Simulation summary

Formula, Space group, Theory, Bulk modulus K [GPa]
C₁₀H₁₄N₄O₄S, "Fdd2, no. 43", r²SCAN+rVV10, 20